Simulation summary

Q: What does r2SCAN with HSE06 band edges give for Cl at the O position (Cl_O) in normal spinel dimagnesium titanate in No. 227 (growth conditions giving the lowest defect formation energy) (remark: further charges may be stable)?
A: The formation energy with Fermi level at valence band top (charge +1) is -2.16 eV and the formation energy with Fermi level at valence band top (charge 0) is 1.95 eV.

Q: What does PET-OMat-S+D3(BJ) (machine-learned potential) give for C12H18Cd2Cl4N6Se2 in P-1?
A: The volume is 12.3 Å³/atom.